Computed values

Task: estimate the r²SCAN+rVV10 result for ZnTl2S2 (Ibam).
Answer: mean atomic volume 26 Å3/atom

Q: What does r²SCAN+rVV10 give for Te-I?
A: The calculated density is 6.19 g/cm^3, the decomposition energy ΔE_d (compound minus competing phases) is -2 meV per atom and the cohesive energy (E_coh) is 2.51 eV atom⁻¹.
When Te (P3121) is measured, the density is 6.24 g/cm³ (hexagonal-rhombohedral, metallic) and the cohesive energy is 46 kcal/mol (heat of sublimation).

Q: What does G0W0@r²SCAN, before the exciton give for InYCl4 (C2/c)?
A: The calculated G0W0 band gap without excitonic effects is 5.61 eV.

Q: What does HSE give for PbMg2P2 (P-3m1)?
A: The calculated band gap E_g is 0.9 eV.

Task: estimate the r²SCAN result for PtCaSi3 (Cmm2).
Answer: mean atomic volume 19 Å3/atom

Q: What does GGA-PBEsol give for Li2CN2 (I4/mmm) (+2% uniaxial strain along [001])?
A: The elastic constant C13 is 39.33 GPa, the elastic constant C33 is 150.2 GPa, the elastic constant C44 is 9.10 GPa, the strain energy per atom is 1.410 meV per atom, the tension-positive uniaxial stress is 2.122 GPa and the ν (Hill average) is 0.341.

Task: estimate the LDA against the same mixture result for ordered Rb0.2Li0.8F (I4_1/amd) (compare: mixture).
Answer: E(compound) − E(competing-phase mixture) in DFT-LDA 47 meV per atom

Q: What does r²SCAN+rVV10 give for chalcopyrite MgGeAs2?
A: The conduction-band density of states effective mass is 0.11 mₑ, the minimum directional electron effective mass is 0.11 mₑ, the m*_e along the heaviest axis is 0.13 mₑ, the CB to CB+1 separation ΔE at the CBM k-point is 0.29 eV, the DOS effective mass m_d* for holes is 0.37 mₑ and the hole effective mass in the lightest direction is 0.23 mₑ.

Q: What does GGA-PBEsol give for anatase (TiO2) (at 1.5 GPa)?
A: The calculated minimum vertical band gap is 2.421 eV.
Measurements on TiO2 (anatase, I41/amd) at ambient pressure find a smallest direct gap of 3.5 eV.

Task: estimate the PBE+D3(BJ) result for 2H-SnS2 (at 1.5 GPa).
Answer: volumetric change -4.269 %

Q: What does GGA-PBEsol give for BaSi2 (R-3m)?
A: The calculated band gap E_g is 0.0 eV.
In the lab, BaSi2 (orthorhombic BaSi2 type, Pnma) shows a band gap of 1.3 eV (300 K, indirect).

Task: estimate the r²SCAN+rVV10 result for ZnTl2I4 (P2_1).
Answer: calculated density 6.02 g/cm^3, decomposition energy ΔE_d (compound minus competing phases) -4 meV per atom and cohesive energy (E_coh) 2.45 eV atom⁻¹

Task: estimate the PBE+D3(BJ) result for a two-dimensional crystal of ordered In0.25Ga0.75Se (Cm) (2 layers).
Answer: ⟨d_NN⟩ 2.497 Å, thickness between the outermost atoms 13.17 Å and mean layer spacing 8.075 Å

Task: estimate the PET-OMat-S (machine-learned potential) result for ZnMgSSe (Pmm2).
Answer: mean atomic volume 23 Å3/atom

Task: estimate the DD-RSH-CAM with spin-orbit coupling result for AlSbBr6 (Cm).
Answer: calculated band gap E_g 4.1 eV

Task: estimate the r²SCAN result for GaInNAs (R3m).
Answer: density of states within about 0.2 eV of the Fermi energy 0.225 states/eV per atom